Computed values

| Crystal | Space group | Case | Method | Remark | Result | experiment |
|---|---|---|---|---|---|---|
| BaLa3Cr3TiO12 | Pmmm | - | HSE06 | - | high-frequency dielectric constant 5.19; RI 2.28; birefringence 0.020; below-bandgap Fresnel reflectance 0.152; electronic dipole polarizability 33.2 Å³ per formula unit | - |
| Ba2O(SeO4) | C2/m | - | r2SCAN | - | volume 18.7 Å^3/atom | - |
| MnBr2 | P-3m1 | - | PBEsol | - | Mn spin magnetic moment ms 4.33 μB | ordered moment = 5 μB (trigonal, for Mn, 1.35 K) |
| Cs3Pm(PO4)2 | P-3m1 | - | r2SCAN | 4f levels left out | formation energy relative to the convex hull 0.0 meV atom⁻¹; density 4.74 g/cc | - |
| In2BiSbS2 | Cm | under uniaxial strain of -2% in the [010] direction | rVV10 | - | lowest Γ-point phonon frequency excluding acoustic modes (imaginary reported as negative) 39.73 cm⁻¹ | - |
| AuAs | Cmcm | - | BEEF-vdW | - | average DOS within approximately ±0.2 eV of the Fermi level 0.411 states/eV per atom; mean Fermi velocity ⟨vF⟩ 6.030 10⁵ m/s | - |
| SrCuScTe3 | P2_1/m | - | r2SCAN+rVV10 | - | elastic tensor component C11 54.2 GPa; elastic tensor component C12 28.1 GPa; elastic tensor component C13 36.3 GPa; elastic tensor component C22 96.9 GPa; elastic tensor component C23 24.8 GPa; elastic tensor component C33 71.5 GPa | - |
| NiMnTi2O6 | R3 | - | r2SCAN+U | - | ΔEf -2.66 eV per atom | - |
| NbV2Mo | C2 | - | PBEsol | - | density 8.225 g/cc; mean nearest-neighbour distance 2.636 Å; average distance between V and its 8 nearest neighbours 2.675 Å; average distance between Nb and its 8 nearest neighbours 2.683 Å | - |
| Ba4Cu3TiO9 | Pm-3n | - | r2SCAN | - | mean local plus induced spin moment per Cu atom 0.61 μB | - |
| Cr2Ga | I4/mmm | - | PET-OMat-S (machine-learned potential) | - | ΔEf -0.03 eV per atom | - |
| SiC | P3m1 | at 600 K | r2SCAN | - | 50% thermal conductivity accumulation frequency 199 cm⁻¹; 90% thermal conductivity accumulation frequency 395 cm⁻¹ | - |
| RaSeO3 | P2_1/m | - | r2SCAN | - | Se 4p electron count per atom (filled states) 2.2; occupied Se 4p band centre relative to the VBM -4.62 eV; O 2p electron count per atom (filled states) 5.0; occupied O 2p band centre relative to the VBM -2.26 eV | - |
| chalcopyrite BeGeAs2 | - | nickel-for-germanium substitution (Ni_Ge), at the allowed chemical potentials that minimize its formation energy | r2SCAN with HSE06 band edges | - | defect formation energy at mid-gap 1.52 eV | - |
| Ce2N2Se | P6_3/mmc | - | r2SCAN with spin–orbit coupling | - | spin splitting ΔEVB 0.00 meV; k-linear spin-splitting coefficient of the valence band 0.00 eV Å; conduction-band spin splitting Δc 0.00 meV; spin-splitting parameter α of the conduction band 0.00 eV Å | - |
| CaZn2AlSi | Imm2 | - | r2SCAN | - | Tc using a Morel–Anderson pseudopotential μ* of 0.10 0.00 K; Tc using a Morel–Anderson pseudopotential μ* of 0.16 0.00 K | - |